* monoclinic hafnium(IV) oxide [P2₁/c, monoclinic], Sc–Ba complex (Sc_Hf–Ba_Hf): HSE06 (remark: the host may rearrange around Ba_Hf–Sc_Hf(0); the host may rearrange around Ba_Hf(+1); a lower state of Ba_Hf(+1) may be missing) association energy (isolated defects minus complex) for Ba_Hf⁺ + Sc_Hf⁻ -> (Ba_Hf-Sc_Hf)⁰ 0.98 eV
* diamond cubic Si [Fd-3m], Al on Si's site next to a vacancy of Si: r2SCAN association energy (isolated defects minus complex) for Al_Si⁻ + V_Si²⁺ -> (Al_Si-V_Si)⁺ 1.63 eV, association energy (isolated defects minus complex) for Al_Si⁻ + V_Si⁺ -> (Al_Si-V_Si)⁰ 1.49 eV, association energy (isolated defects minus complex) for Al_Si⁻ + V_Si⁰ -> (Al_Si-V_Si)⁻ 1.26 eV, association energy (isolated defects minus complex) for Al_Si⁻ + V_Si⁻ -> (Al_Si-V_Si)²⁻ 1.03 eV